Computed values

DFT-r2SCAN gives orthorhombic YGe<sub>2</sub> (No. 65) a resistivity at 300 K (a) of 55 μΩ cm, a resistivity at 300 K (b) of 87 μΩ cm and a resistivity at 300 K (c) of 43 μΩ cm. In experiments on YGe2 (phase not stated), the resistivity is 98 μΩ cm (298 K).
PBEsol+SOC predicts that Au2InGa2 (P63/mmc) has a resistivity at 300 K (a) of 11 μΩ cm and a resistivity at 300 K (c) of 27 μΩ cm.